Computed values

orthorhombic LiSi2N3 in Cmc21
functional: r²SCAN
average phonon frequency of the Li atoms: 385 cm⁻¹
average phonon frequency of the Si atoms: 539 cm⁻¹
average phonon frequency of the N atoms: 658 cm⁻¹

inverse spinel MgGa2O4 in Imma
functional: r²SCAN
average phonon frequency of the Mg atoms: 374 cm⁻¹
average phonon frequency of the Ga atoms: 244 cm⁻¹
average phonon frequency of the O atoms: 487 cm⁻¹

triclinic Ni3(AsO4)2 in P-1
functional: r2SCAN+U
average phonon frequency of the Ni atoms: 206 cm⁻¹
average phonon frequency of the As atoms: 326 cm⁻¹
average phonon frequency of the O atoms: 482 cm⁻¹

Ba3Zr2S7 in P42/mnm
functional: r2SCAN+rVV10
average phonon frequency of the Ba atoms: 74 cm⁻¹
average phonon frequency of the Zr atoms: 165 cm⁻¹
average phonon frequency of the S atoms: 206 cm⁻¹

orthorhombic Hg(NH2)Cl in Pmma
functional: r2SCAN+rVV10
average phonon frequency of the Hg atoms: 80 cm⁻¹
average phonon frequency of the N atoms: 617 cm⁻¹
average phonon frequency of the H atoms: 1723 cm⁻¹
average phonon frequency of the Cl atoms: 120 cm⁻¹